First-principles data

Sc₄Sb₂AsSe [P2/m] | r2SCAN | bare plasma frequency ωpl: 3.55 eV | root-mean-square Fermi velocity: 6.25 ×10⁵ m/s | bulk resistivity × electron mean free path: 24.5 ×10⁻¹⁶ Ω m² | smallest principal plasma frequency: 3.43 eV | largest principal value of ωp: 3.64 eV | ρλ product along the best axis: 23.6 ×10⁻¹⁶ Ω m²
Cr₂Sr₃O₆ [I4/mmm] | r2SCAN+U | main component Vzz of the EFG tensor at Cr: 6.88 ×10²¹ V/m² | electric field gradient asymmetry η at the chromium nucleus: 0.00 | Cr quadrupolar coupling constant CQ (absolute value): 25.0 MHz | Cr NQR frequency ν_NQR (highest line): 12.5 MHz
(110) CoLa₃O₆ surface [Cmc2₁], O termination above La, O and Co, from the bulk band edges | r2SCAN+U | E_vac − E_CBM: 2.54 eV
amorphous As5Se51S44 | r2SCAN+rVV10 (remark: a learned potential made the glass) | density: 3.31 g/cc
MoMgTeO₆ [P2₁2₁2], Oᵢ center, under the most favorable growth conditions for the defect | r2SCAN+rVV10 with HSE06 band edges | formation energy E_f of the defect with charge 0 for a Fermi level at the top of the valence band: 2.48 eV | formation energy E_f of the defect with charge -1 for a Fermi level at the top of the valence band: 5.22 eV | formation energy E_f of the defect with charge -2 for a Fermi level at the top of the valence band: 7.16 eV
ZnAg₂Ca₆ [Fmmm] | r2SCAN | C11: 47.5 GPa | C12: 18.1 GPa | C13: 19.4 GPa | C22: 41.7 GPa | C23: 18.1 GPa | C33: 47.3 GPa
Sn₃Pd₁₂Sc [P4/mmm], neutral Sc_Pd center (site 3 of 5), supercell size: 32 atoms, reference: pure elements | PBEsol | ΔEf: -0.49 eV
AuYO₂ [R-3m] | r2SCAN (remark: without LO-TO splitting) | highest phonon wavenumber at q = 0 (without LO–TO splitting): 658 cm^-1
Mn₂KAsTe [I4mm], double counting: following, kelvin: 600 | r2SCAN+DMFT at 600 K | relative DMFT spectral weight of the magnetic ions at the poorer gap edge (taken as 0 for no gap or a gap set by a wide band): 24 %
Zn₃Zr₂Ca [P4/mmm] | r2SCAN | theoretical band gap: 0.00 eV
Sc4AuHgC2 [P-6m2] | MS-B86bl | E_form: -0.60 eV atom⁻¹
Ir₄CoV₅ [P4/mmm] | r2SCAN | worst-axis ρ0λ: 31.5 ×10⁻¹⁶ Ω m² | degree of spin polarization of the current: 3 %
KSrCO₃F [P-6m2] | r2SCAN | energy offset between the first and second valence bands: 1.24 eV
Zn₂Au₂MgBa [C2/m] | r2SCAN | average DOS within approximately ±0.4 eV of the Fermi level: 0.433 states/eV per atom
Bi₃Ba₆Sb [P2₁/c] | r2SCAN+rVV10 | main component Vzz of the EFG tensor at Sb: 8.45 ×10²¹ V/m² | electric field gradient asymmetry η at the antimony nucleus: 0.39 | Sb quadrupolar coupling constant CQ (absolute value): 111 MHz | Sb NQR frequency ν_NQR (highest line): 32.3 MHz
non-crystalline 50.4Ta₂O₅–27.1HfO₂–22.6SiO₂ (mol%) | r2SCAN+rVV10 (remark: a learned potential made the glass) | density: 6.973 g/cc | E-modulus: 90.638 GPa | mean number of nearest neighbours around a cation: 5.458 | average bond length: 1.943 Å | E_form: -3.121 eV atom⁻¹